DFT results

When InAlSb2 (I-42d) is calculated with r2SCAN, the energy relative to the P-4m2 phase is -10.38 meV/atom.